{"compound": "MgNiCuSn", "space_group": "F-43m, #216", "method": "hybrid DFT (HSE06)", "cell volume V [Å³]": 241.4, "number of atoms in the cell": 16, "volume per atom [Å³]": 15.09}
{"compound": "TlV4O8", "space_group": "Cm, #8", "method": "r²SCAN+U", "cell volume V (Z = 2) [Å³]": 296.4}
{"compound": "Nb5Sn", "space_group": "Cmmm", "method": "DFT (r2SCAN)", "cell volume V (12 atoms) [Å³]": 222.2, "volume per atom [Å³]": 18.52}
{"compound": "Ni3GeB", "space_group": "Im-3, #204", "method": "DFT (r2SCAN)", "cell volume V (40 atoms) [Å³]": 440.4}
{"compound": "FeNi3CuAl3", "space_group": "P4mm, #99", "method": "WC", "cell volume V [Å³]": 92.09, "number of atoms in the cell": 8}
{"compound": "AlBNP", "space_group": "P3m1, #156", "method": "DFT (PBE)", "cell volume V (4 atoms) [Å³]": 46.55}
{"compound": "Mn2NiPt", "space_group": "I4/mmm, #139", "method": "DFT (PBE)", "cell volume V [Å³]": 105.8, "number of formula units Z": 2}
{"compound": "La2ZnPtO6", "space_group": "R-3, #148", "method": "MACE-MPA-0 (machine-learned potential)", "cell volume V (hexagonal axes) [Å³]": 388.0, "number of atoms in the cell": 30}
{"compound": "AgCd2GaSe4", "space_group": "I-42m, #121", "method": "r²SCAN+rVV10", "cell volume V (16 atoms) [Å³]": 423.0}
{"compound": "LiYSTe", "space_group": "P3m1, #156", "method": "DFT (PBEsol)", "cell volume V [Å³]": 103.2, "number of atoms in the cell": 4}
{"compound": "BaAu4Bi4", "space_group": "I4/m, #87", "method": "HSEsol", "cell volume V (Z = 2) [Å³]": 490.1, "volume per atom [Å³]": 27.23}
{"compound": "BaB2O3F2", "space_group": "P31m, #157", "method": "DFT (r2SCAN)", "cell volume V (Z = 1) [Å³]": 87.04}
{"compound": "Sb4Se3Te3", "space_group": "P2/m, #10", "method": "PBE+D3(BJ)", "cell volume V [Å³]": 288.7, "number of formula units Z": 1}
{"compound": "Cd2SSe", "space_group": "P-4m2, #115", "method": "Stillinger-Weber (force field)", "cell volume V (8 atoms) [Å³]": 209.9}
{"compound": "WMoSe4", "space_group": "P-6m2, #187", "method": "rev-vdW-DF2", "cell volume V [Å³]": 123.9, "number of atoms in the cell": 6}
{"compound": "CdZn3Se4", "space_group": "I-42m, #121", "method": "MS-PBEl", "cell volume V [Å³]": 395.0, "number of atoms in the cell": 16}